[r2SCAN meta-GGA] ZrNiAs [P63/mmc, No. 194]: unit-cell volume (6 atoms) = 95.88 Å³, volume per atom = 15.98 Å³
[rev-vdW-DF2] InSiTe3 [P-31m]: unit-cell volume (10 atoms) = 312.3 Å³, volume per atom = 31.23 Å³
[r2SCAN meta-GGA] Sr3Be3Sb2AsH3 [R3, No. 146]: unit-cell volume (hexagonal axes, Z = 3) = 656.7 Å³
[r2SCAN meta-GGA] Ca5Si2N6 [C2/m, No. 12]: unit-cell volume = 734.8 Å³, number of formula units Z = 4
[DFT (PBE)] Re3S3ICl2 [P-1]: unit-cell volume (18 atoms) = 555.1 Å³, volume per atom = 30.84 Å³
[PBE+D3(BJ)] Hf3S5Te [R3]: unit-cell volume (hexagonal axes) = 629.9 Å³, number of formula units Z = 3
[DFT (PBEsol)] ZrRuCoGa [F-43m, No. 216]: unit-cell volume (Z = 4) = 228.0 Å³
[PBE+U] EuTi4O9 [Pmmn, No. 59]: unit-cell volume = 374.1 Å³, number of formula units Z = 2, volume per atom = 13.36 Å³
[r²SCAN+rVV10] AgGaTe2 [P-4m2, No. 115]: unit-cell volume (Z = 1) = 120.7 Å³, volume per atom = 30.17 Å³
[r²SCAN+rVV10] Tl4SBrF [P21/m, No. 11]: unit-cell volume (Z = 2) = 391.9 Å³, volume per atom = 27.99 Å³
[r2SCAN meta-GGA] Hf3CuSi3 [C2/m, No. 12]: unit-cell volume = 450.8 Å³, number of formula units Z = 4
[MACE-MPA-0 (machine-learned potential)] Pb3ZrTi2O9 [Cmmm, No. 65]: unit-cell volume (30 atoms) = 402.8 Å³, volume per atom = 13.43 Å³
[r²SCAN0] LiBa4AgC2O10 [I-42m, No. 121]: unit-cell volume = 514.9 Å³, number of atoms in the cell = 36
[r²SCAN+U+rVV10] MnPa6Cl15 [Fmm2, No. 42]: unit-cell volume = 2570 Å³, number of formula units Z = 4
[r2SCAN meta-GGA] SrAgAl [P63/mmc, No. 194]: unit-cell volume (Z = 2) = 162.3 Å³
[r2SCAN meta-GGA] MgHf2ZrN4 [P4/mmm]: unit-cell volume = 91.28 Å³, number of formula units Z = 1
[r2SCAN meta-GGA] Ti3Pt2NiGe3 [Imm2, No. 44]: unit-cell volume = 299.7 Å³, number of atoms in the cell = 18, volume per atom = 16.65 Å³
[r²SCAN+rVV10] Sc5Co4Ni [P4/mmm, No. 123]: unit-cell volume (Z = 1) = 153.3 Å³
[HSE06 hybrid DFT] LiZrRuSb [F-43m, No. 216]: unit-cell volume (16 atoms) = 259.9 Å³
[GFN1-xTB (tight binding)] WMo2ReS8 [Pmm2, No. 25] (remark: doubtful: it relaxed to a cell whose proportions differ from the given one's by over 8%): unit-cell volume (12 atoms) = 209.3 Å³
[revPBE] tetragonal BaTiO3 [P4mm, No. 99]: unit-cell volume (5 atoms) = 69.25 Å³
[r2SCAN meta-GGA] Ba3Au4 [Immm]: unit-cell volume (14 atoms) = 446.2 Å³
[r²SCAN+rVV10] Ba3RaTe4 [Pm-3m]: unit-cell volume = 353.4 Å³, number of formula units Z = 1, volume per atom = 44.17 Å³
[MS2] GeF2 [Fm-3m, No. 225]: unit-cell volume = 160.3 Å³, number of atoms in the cell = 12